| Compound | Method | Remark | Mass density [g/cm³] |
|---|---|---|---|
| non-crystalline W67Ni33 | r2SCAN | a learned potential made the glass; some cells are partly ordered | 16.5 |